DFT results

Q: What does HSE06 give for GaRbSe2 [I4/mcm, No. 140]?
A: The unit-cell volume is 463.4 Å³, the number of atoms in the cell is 16 and the volume per atom is 28.96 Å³.

Q: What does PBEsol give for Hf2IrAl3 [R-3m]?
A: The unit-cell volume (hexagonal axes, 18 atoms) is 295.4 Å³ and the volume per atom is 16.41 Å³.